Simulation summary

Q: What does DFT (r2SCAN) give for Ti6PtAs2 (P-62m)?
A: The intensity reflection coefficient at 450 nm is 49 %, the intensity reflection coefficient at 550 nm is 55 %, the intensity reflection coefficient at 633 nm is 61 % and the intensity reflection coefficient at 650 nm is 61 %.

Task: estimate the DFT (r2SCAN) result for LaIr2Al2 (P4/nmm).
Answer: intensity reflection coefficient at 450 nm 57 %, intensity reflection coefficient at 550 nm 52 %, intensity reflection coefficient at 633 nm 53 % and intensity reflection coefficient at 650 nm 54 %

Q: What does DFT (r2SCAN) give for La3Rh7P4 (C2/m)?
A: The intensity reflection coefficient at 450 nm is 46 %, the intensity reflection coefficient at 550 nm is 48 %, the intensity reflection coefficient at 633 nm is 51 % and the intensity reflection coefficient at 650 nm is 51 %.

Q: What does DFT (r2SCAN) give for In5Sn2Bi (Pbam)?
A: The intensity reflection coefficient at 450 nm is 76 %, the intensity reflection coefficient at 550 nm is 76 %, the intensity reflection coefficient at 633 nm is 75 % and the intensity reflection coefficient at 650 nm is 76 %.

Task: estimate the DFT (r2SCAN) result for Y2Ni4GeSb3 (P-4m2).
Answer: intensity reflection coefficient at 450 nm 46 %, intensity reflection coefficient at 550 nm 49 %, intensity reflection coefficient at 633 nm 49 % and intensity reflection coefficient at 650 nm 49 %

Q: What does r²SCAN+rVV10 give for La3Sb2Se (Immm)?
A: The intensity reflection coefficient at 450 nm is 34 %, the intensity reflection coefficient at 550 nm is 33 %, the intensity reflection coefficient at 633 nm is 32 % and the intensity reflection coefficient at 650 nm is 32 %.

Task: estimate the DFT (r2SCAN) result for Pt3Ag7 (C2/m).
Answer: intensity reflection coefficient at 450 nm 52 %, intensity reflection coefficient at 550 nm 58 %, intensity reflection coefficient at 633 nm 63 % and intensity reflection coefficient at 650 nm 64 %

Q: What does DFT (r2SCAN) give for Pt8Cu2Sb (C2/m)?
A: The intensity reflection coefficient at 450 nm is 59 %, the intensity reflection coefficient at 550 nm is 64 %, the intensity reflection coefficient at 633 nm is 66 % and the intensity reflection coefficient at 650 nm is 67 %.

Q: What does DFT (r2SCAN) give for LaOTeS2 (P4/nmm)?
A: The intensity reflection coefficient at 450 nm is 48 %, the intensity reflection coefficient at 550 nm is 54 %, the intensity reflection coefficient at 633 nm is 63 % and the intensity reflection coefficient at 650 nm is 64 %.

Q: What does DFT (r2SCAN) give for Ta2GaSb3 (P-4m2)?
A: The intensity reflection coefficient at 450 nm is 49 %, the intensity reflection coefficient at 550 nm is 47 %, the intensity reflection coefficient at 633 nm is 47 % and the intensity reflection coefficient at 650 nm is 47 %.

Q: What does DFT (r2SCAN) give for LaAu11Sn (C2/m)?
A: The intensity reflection coefficient at 450 nm is 51 %, the intensity reflection coefficient at 550 nm is 63 %, the intensity reflection coefficient at 633 nm is 69 % and the intensity reflection coefficient at 650 nm is 70 %.

Q: What does DFT (r2SCAN) give for LaPtGaAl2 (I4mm)?
A: The intensity reflection coefficient at 450 nm is 51 %, the intensity reflection coefficient at 550 nm is 56 %, the intensity reflection coefficient at 633 nm is 59 % and the intensity reflection coefficient at 650 nm is 59 %.